Simulation summary

[r2SCAN meta-GGA] Zr3ZnIn2 (space group P4/mmm): convex hull distance ΔE_hull = 22 meV per atom, cohesion energy = 4.27 eV/atom, DOS at the Fermi level = 0.59 per eV per atom, band value of the electronic specific heat coefficient = 8.40 mJ/(mol K²), mass density = 7.60 g cm⁻³